First-principles data

| Crystal | Space group | Theory | Result |
|---|---|---|---|
| MoTl6 | Fm-3m | DFT-PBEsol | conventional cell volume (28 atoms) 726.2 Å³; volume per atom 25.94 Å³ |
| ScTiB4 | Immm | SevenNet-l3i5 (machine-learned potential) | volume of the conventional unit cell 110.6 Å³; number of formula units Z 2 |
| CuSc$_2$Hf | P4/mmm | DFT-r2SCAN | unit cell volume 80.44 Å³; number of atoms in the cell 4 |
| In4SiS3 | Cmmm | DFT-PBEsol | cell volume 343.1 Å³; number of formula units Z 2 |
| ZnCoRuTa | F$\bar{4}$3m | SevenNet-l3i5 (machine-learned potential) | unit cell volume (Z = 4) 224.5 Å³ |
| SnBi$_2$Au$_2$Sb | Pmm2 | DFT-r2SCAN | unit cell volume (Z = 2) 329.0 Å³ |
| CuBi$_3$S$_5$ | C2/m | DFT-r2SCAN | volume of the unit cell (Z = 4) 873.4 Å³ |
| cubic gallium monoarsenide | - | DFT-HSE06 | conventional cell volume (Z = 4) 182.8 Å³; volume per atom 22.86 Å³ |
| CrAuGeSe$_3$ | Cmcm | DFT-r2SCAN | cell volume V 517.2 Å³; number of formula units Z 4 |
| In$_2$S$_2$Br | C2/m | optB86b-vdW | unit cell volume 537.6 Å³; number of formula units Z 4; volume per atom 26.88 Å³ |
| Ti$_2$SeS$_2$ | P$\bar{1}$ | r²SCAN+rVV10 | unit cell volume (60 atoms) 1088 Å³; volume per atom 18.13 Å³ |
| Al$_3$InP$_3$Sb | P3m1 | MACE-MPA-0 (machine-learned potential) | cell volume V 194.2 Å³; number of formula units Z 1 |
| Cs2PdBr5 | Cmcm | r²SCAN+rVV10 | cell volume 1163 Å³; number of formula units Z 4 |
| Cr$_8$Mg$_3$SbF$_{48}$ | P$\bar{1}$ | r²SCAN+U+rVV10 | unit cell volume 721.8 Å³; number of formula units Z 1 |
| Sn$_2$BaCl$_6$ | C2/m | HSE06+D3 | volume of the unit cell (Z = 2) 535.0 Å³ |
| V$_2$Se | P4/nmm | r²SCAN+rVV10 | unit cell volume (6 atoms) 95.34 Å³ |